Crystal & Symmetry & Method & Absorption of a small sphere in water (400 to 700 nm) [μm²/μm³] & Absorption of a small sphere in water (700 to 1350 nm) [μm²/μm³] \\
\hline
MgAu$_3$ & #194 & DFT-r2SCAN & 26 & 1.4 \\